Formula & Symmetry & System & Theory & Remark & Result \\
\hline
CaLa$_{2}$MgO (calcium lanthanum magnesium oxide) & No. 123 & - & r²SCAN+rVV10 & - & unscreened plasma energy of free electrons 3.31 eV; least unscreened plasma energy over polarisations 2.84 eV; lowest plasmon 10.91 eV; plasmonic quality −ε1/ε2 at 633 nm 0.43; sunlight absorbed by an opaque piece 43 %; daylight through a 10 nm film 36 % \\
Ba2AcNpO6 & P21/c & - & r²SCAN+U & - & energy above hull 7 meV/atom; density 7.65 g/cm³ \\
V$_{3}$Ni$_{2}$Si (vanadium nickel silicide) & No. 227 & (110) surface & DFT (r2SCAN) & - & surface energy 2.5 J/m² \\
La$_{2}$Ir$_{4}$SnSi$_{3}$ (lanthanum iridium tin silicide) & No. 115 & - & DFT (r2SCAN) & - & elastic constant (C11) 240 GPa; elastic constant (C12) 130 GPa; elastic constant (C13) 130 GPa; elastic constant (C33) 256 GPa; elastic constant (C44) 75.5 GPa; elastic constant (C66) 74.1 GPa \\
HoCuS$_{2}$ (holmium copper sulfide) & No. 62 & - & DFT (r2SCAN) & - & electronic permittivity 7.16; ionic permittivity 7.42; refractive index 2.68; birefringence 0.176; reflectance below the gap 0.208; electronic polarisability 13.1 Å³ per formula unit \\
Al$_{3}$CuP$_{2}$Se$_{2}$ & No. 115 & oxygen-on-phosphorus substitution (O$_{\mathrm{P}}$), growth conditions giving the lowest defect formation energy & r²SCAN with HSE06 band edges & further charges may be stable & formation energy with Fermi level in mid gap 2.76 eV \\
intermetallic NbIr$_{5}$Al$_{4}$ & No. 123 & - & hybrid DFT (HSE06) & - & formation energy -1.1 eV per atom \\
SnTe$_{5}$ (tin telluride) & No. 12 & - & r²SCAN+rVV10 & - & bulk modulus 26 GPa \\
intermetallic CaMg$_{11}$Rh & No. 12 & - & DFT (r2SCAN) & - & mean Bader basin volume (Ca) 17.0 Å³; mean Bader basin volume (Mg) 14.7 Å³; mean Bader basin volume (Rh) 77.7 Å³ \\
K$_{5}$EuTaP$_{4}$ (potassium europium tantalum phosphide) & No. 9 & - & r²SCAN+rVV10 & - & energy above hull 0.0 meV/atom; cohesive energy 3.45 eV/atom; density 3.26 g/cm³; formation energy with spin-orbit coupling -0.766 eV/atom \\
Ba$_{2}$Cu$_{2}$Cd$_{2}$S$_{5}$ (barium copper cadmium sulfide) & No. 12 & uniaxial [001] strain of +2% & PET-OMAD-S+D3(BJ) (machine-learned potential) & - & energy relative to the unstrained cell 2.000 meV/atom; uniaxial stress, positive in tension 1.434 GPa \\
CaZr$_{3}$S$_{6}$ (calcium zirconium sulfide) & No. 12 & - & r²SCAN+rVV10 & - & spin polarisation of the current, negative for the minority spin 0.00 %; root-mean-square Fermi velocity 5.26 10⁵ m/s; lowest plasma frequency of any direction 1.42 eV; resistivity times mean free path 21.8 10⁻¹⁶ Ω m²; resistivity times mean free path, along the best axis 15.0 10⁻¹⁶ Ω m²; resistivity times mean free path, along the worst axis 123.5 10⁻¹⁶ Ω m² \\
Sn2O3 & P21/c & -1.5% biaxial strain in the (001) plane & DFT (r2SCAN) & - & energy relative to the unstrained cell 4.402 meV/atom; mean in-plane stress, positive in tension -3.390 GPa \\
Hf$_{2}$La$_{2}$O$_{5}$Te$_{2}$ & No. 139 & - & hybrid DFT (HSE06) & - & computed layer band gap 2.48 eV \\
D022 Pt$_{3}$V & No. 139 & (100) surface, film thickness 7.7 Å & DFT (r2SCAN) & doubtful & work function 5.1 eV \\
intermetallic Ba$_{2}$Au$_{2}$In & No. 15 & - & DFT (r2SCAN) & - & field gradient Vzz (Ba) 7.18 ×10²¹ V/m²; field gradient's asymmetry (Ba) 0.93; quadrupole coupling size (Ba) 41.0 MHz; highest NQR line (Ba) 23.3 MHz; field gradient Vzz (In) 4.20 ×10²¹ V/m²; field gradient's asymmetry (In) 0.10 \\
intermetallic LaAgGa$_{2}$ & No. 62 & - & DFT (r2SCAN) & - & formation energy -0.6 eV per atom \\
In2PAs & P3m1 & neutral In-on-As antisite, 36-atom cell, from the pure elements & DFT (r2SCAN) & - & formation energy 0.3 eV \\
intermetallic Sr$_{8}$Al & No. 139 & - & DFT (r2SCAN) & - & electrons per atom (filled shells, Al 3p) 3.6; band centre from the Fermi level (filled shells, Al 3p) -0.79 eV \\
intermetallic TiTa$_{4}$Mo & No. 12 & - & r²SCAN+D3(BJ)-ATM+SOC & - & computed band gap 0.0 eV \\
Ba2Cu2GaF12 & P-1 & at 300 K & DFT (r2SCAN) & - & lattice thermal conductivity 1.7 W/(m K); isotopically pure lattice thermal conductivity 1.8 W/(m K); lattice thermal conductivity in 100 nm grains 1.5 W/(m K); lattice thermal diffusivity 0.64 mm²/s; isochoric heat capacity 2.72 MJ/(m³ K); heat capacity weighted anharmonic linewidth percent of frequency 3.8 \\
YIrSi$_{2}$ (yttrium iridium silicide) & No. 63 & - & DFT (r2SCAN) & metallic, and in good metals electrons carry most of the heat & bulk over shear modulus 3.14; longitudinal sound speed 5.08 km/s; transverse sound speed 2.40 km/s; mean sound speed 2.70 km/s; Debye temperature 307 K; minimum lattice thermal conductivity 0.80 W/(m K) \\
CsCuIn2Br8 & R-3 & - & r²SCAN+rVV10 & - & quadrupole coupling size (Cu) 4.05 MHz; highest NQR line (Cu) 2.02 MHz; field gradient Vzz (In) 0.55 ×10²¹ V/m²; field gradient's asymmetry (In) 0.00; quadrupole coupling size (In) 10.2 MHz; highest NQR line (In) 1.70 MHz \\
AgAuSe & Cmcm & - & DFT (r2SCAN) & - & energy above hull 22 meV/atom; cohesive energy 3.05 eV/atom; density 8.92 g/cm³; formation energy with spin-orbit coupling -0.097 eV/atom \\